DFT results

Task: estimate the the RPA on the volume (on r2SCAN's orbitals) result for Ru7Si8 (No. 1).
Answer: volume by the RPA 13.51 Å³ per atom